1. CoSn4 (Fdd2): r²SCAN Re(ε) at 633 nm -3.8, ε″(633 nm) 39
2. WO3 (P-421m), substitutional antimony on the tungsten site (Sb_W): r2SCAN with HSE06 band edges (remark: The perfect crystal gains by a distortion that a defect or a carrier set off in another calculation, so it is probably unstable at 0 K, and these numbers are for the undistorted form) acceptor ionization energy (-/0) 0.70 eV, (-/0) acceptor level below the conduction band 1.78 eV
3. Ra2Cu2CmNbO8 (P4/mmm): r²SCAN Nb–O nearest-neighbor distance 1.97 angstrom, Cu–O nearest-neighbor distance 1.99 angstrom, dNN(Cm–O) 2.49 angstrom, Ra–O nearest-neighbor distance 2.85 angstrom
4. Rb3NaTh2S6 (C2/m), at 600 K: r2SCAN+rVV10 percentage ratio of third-order to harmonic forces under classical thermal sampling 29, percentage of the inverse lifetime of heat-carrying phonons due to four-phonon collisions 15, percent of lattice heat conduction due to interband phonon tunneling 19
5. Fe2Cu4Al5In3 (C2): GGA-PBEsol total magnetic moment per atom 0.1 μB/atom
6. SrLa2TiN4 (Cmcm): r2SCAN shifted to the HSE06 gap a-axis refractive index at 589 nm 2.81, refractive index for 589 nm light polarised parallel to the b-axis 2.81, n (E ∥ c, λ = 589 nm) 2.86
7. TiNi2Si3 (I4/mmm): PET-OMat-S (machine-learned potential) mean atomic volume 14 Å3/atom
8. Fm-3m Al(110) covered by Fd-3m La2Zr2O7(110): r2SCAN+rVV10 (remark: this method missed its lab check) out-of-plane static dielectric constant of the film 28.1